First-principles data

When tetragonal Ni-Au compound Ni5Au [P4/mmm, no. 123] is calculated with optB88-vdW (remark: another spin order may be lower), the net moment per formula unit is 2.68 μB. We ran HSE on chalcopyrite ZnSiAs2 [I-42d] and found that its net moment per formula unit is 0.00 μB. We ran r²SCAN on cubic radium tantalum oxide (RaTaO3) [Pm-3m, no. 221] and found that its net moment per formula unit is 0.00 μB. We ran r2SCAN+rVV10 on cubic gallium tin sulfide (Ga4SnS4) [Pa-3, no. 205] and found that its net moment per formula unit is 0.00 μB. We ran r²SCAN on AgAuIn2Te4 [P-42m] and found that its net moment per formula unit is 0.00 μB. When NiBe3 [I4/mmm] is calculated with r²SCAN, the net moment per formula unit is 0.00 μB. When tetragonal titanium copper antimonide (TiCuSb) [I4/mmm, no. 139] is calculated with r²SCAN, the net moment per formula unit is 0.00 μB. When WIr [P2/m] is calculated with r²SCAN, the net moment per formula unit is 0.00 μB. We ran r²SCAN on trigonal Ba3HfTiMnO9 [P3m1, no. 156] (remark: another spin order may be lower) and found that its net moment per formula unit is 3.0 μB. We ran GGA-PBEsol on hexagonal Zr-Ti-Mn compound ZrTiMn4 [P63mc, no. 186] (remark: the magnetic order is undecided) and found that its net moment per formula unit is 0.00 μB. We ran r2SCAN+rVV10 on monoclinic SnGeS3 [P21/c, no. 14] and found that its net moment per formula unit is 0.00 μB. We ran GGA-PBEsol on MgIr2P2 [P3221] and found that its net moment per formula unit is 0.00 μB.